DFT results

Calculations on Cs₂SiH₆ (Fm3̄m, No. 225) (+2% uniaxial deformation along [001]) with GAM yield a strain energy of 0.375 meV atom⁻¹ and a stress along the uniaxial loading direction (positive for tension) of 0.413 GPa.
With SG4, we obtain for ordered Ba₀.₅Sr₀.₅Te (R3̄m, No. 166) (-1.5% uniaxial deformation along [112̄0]) a strain energy of 1.061 meV atom⁻¹ and a stress along the uniaxial loading direction (positive for tension) of -0.572 GPa.
With PET-OMAD-S+D3(BJ) (machine-learned potential), we obtain for Bi₃S₃O₂ (I4/mmm, No. 139) (+3% strain along [100], no Poisson relaxation) a strain energy of 7.395 meV atom⁻¹ and a stress along the uniaxial loading direction (positive for tension) of 3.930 GPa.
Calculations on Sn₂As₂Se₅ (P3̄m1, No. 164) (strained +1.5% in shear between [11̄00] and [0001]) with r2SCAN+D3(BJ) yield a strain energy of 0.407 meV atom⁻¹ and a shearing stress (τ) of 0.347 GPa.
With PBEsol, we obtain for alpha-ZnP2 (P43212) (+3% shear strain between [001] and [100]) a strain energy of 2.552 meV atom⁻¹ and a shearing stress (τ) of 1.381 GPa.
With MEAM (force field), we obtain for NiPt (P2/m, No. 10) (+2% uniaxial deformation along [001]) a strain energy of 3.196 meV atom⁻¹ and a stress along the uniaxial loading direction (positive for tension) of 3.889 GPa.
With BEEF-vdW, we obtain for Pb₂In₂S₃Po₂ (P3̄m1, No. 164) (biaxial ε∥ = +2.4%, (0001) plane) a strain energy of 6.031 meV atom⁻¹ and a mean in-plane stress σ∥ (positive = tensile) of 1.413 GPa.
With r2SCAN, we obtain for K₂HgSiSe₄ (I4̄2m, No. 121) (-1.2% uniaxial deformation along [001]) a strain energy of 0.912 meV atom⁻¹ and a stress along the uniaxial loading direction (positive for tension) of -0.880 GPa.
With rVV10, we obtain for CuC2N3 (Cmcm) (-1% biaxial strain in the (010) plane) (remark: doubtful: it relaxed to a cell whose proportions differ from the given one's by over 8%) a strain energy of 0.420 meV atom⁻¹ and a mean in-plane stress σ∥ (positive = tensile) of -0.418 GPa.
Calculations on PbSn2S3 (P-3m1) (-0.75% uniaxial strain along [1-100]) with PBEsol yield a strain energy of 0.303 meV atom⁻¹ and a stress along the uniaxial loading direction (positive for tension) of -0.460 GPa.
Calculations on In₂Ga₂SSe₃ (Pm, No. 6) (biaxial ε∥ = -2%, (001) plane) with rVV10 yield a strain energy of 5.948 meV atom⁻¹ and a mean in-plane stress σ∥ (positive = tensile) of -1.808 GPa.
With Tersoff (force field), we obtain for ordered Si₀.₅Ge₀.₅ (P6̄m2, No. 187) ((101̄0) in-plane biaxial strain of +1.5%, no out-of-plane cell relaxation) a strain energy of 6.134 meV atom⁻¹ and a mean in-plane stress σ∥ (positive = tensile) of 2.981 GPa.
Calculations on Ga₃Al₂PAs₄ (R3m, No. 160) (-1.6% uniaxial deformation along [112̄0]) with PET-OMat-S+D3(BJ) (machine-learned potential) yield a strain energy of 2.031 meV atom⁻¹ and a stress along the uniaxial loading direction (positive for tension) of -1.821 GPa.
With PET-OMat-S (machine-learned potential), we obtain for Zn₂Ni₁₂CuAg (Cmmm, No. 65) (biaxial ε∥ = -0.75%, (001) plane) a strain energy of 1.179 meV atom⁻¹ and a mean in-plane stress σ∥ (positive = tensile) of -2.191 GPa.
With LDA, we obtain for hcp aluminium (-0.8% uniaxial deformation along [0001]) (remark: doubtful: the k-mesh, or the interpolation on it, may be too coarse) a strain energy of 0.666 meV atom⁻¹ and a stress along the uniaxial loading direction (positive for tension) of -1.519 GPa.
Calculations on Co₂B (dicobalt boride) (I4/mcm, No. 140) (biaxial ε∥ = +2.4%, (001) plane) with PBEsol yield a strain energy of 14.28 meV atom⁻¹ and a mean in-plane stress σ∥ (positive = tensile) of 10.15 GPa.
With r2SCAN, we obtain for ordered In₀.₅Al₀.₅N (P3m1, No. 156) (+0.8% uniaxial deformation along [11̄00]) a strain energy of 0.652 meV atom⁻¹ and a stress along the uniaxial loading direction (positive for tension) of 1.784 GPa.
With PET-OMat-S (machine-learned potential), we obtain for Co₂NiCu (P2₁/m, No. 11) (-1.5% uniaxial deformation along [100]) a strain energy of 1.684 meV atom⁻¹ and a stress along the uniaxial loading direction (positive for tension) of -3.234 GPa.
Calculations on zinc-blende boron monophosphide (strained +1.5% in shear between [110] and [001]) with PBEsol yield a strain energy of 1.521 meV atom⁻¹ and a shearing stress (τ) of 2.822 GPa.
With PBEsol, we obtain for wurtzite AlN (P63mc) (-2.4% biaxial strain in the (10-10) plane) a strain energy of 15.37 meV atom⁻¹ and a mean in-plane stress σ∥ (positive = tensile) of -9.835 GPa.
Calculations on AuAg₄CuSn₄ (Pm, No. 6) ((001) in-plane biaxial strain of +2%, no out-of-plane cell relaxation) with PBEsol yield a strain energy of 7.976 meV atom⁻¹ and a mean in-plane stress σ∥ (positive = tensile) of 3.104 GPa.
Calculations on AlB2-type CrB2 (P6/mmm) (+2% biaxial strain in the (0001) plane, other dimensions held) with HSE06 (remark: doubtful) yield a strain energy of 14.22 meV atom⁻¹ and a mean in-plane stress σ∥ (positive = tensile) of 13.61 GPa.
Calculations on IrCu11 (P-62m) (+3% biaxial strain in the (11-20) plane, other dimensions held) with PET-OMat-S (machine-learned potential) yield a strain energy of 21.44 meV atom⁻¹ and a mean in-plane stress σ∥ (positive = tensile) of 8.721 GPa.
With PET-OMat-S (machine-learned potential), we obtain for Ba₃HfMn₂O₉ (P3̄m1, No. 164) (strained +3% in shear between [0001] and [112̄0]) a strain energy of 3.369 meV atom⁻¹ and a shearing stress (τ) of 2.694 GPa.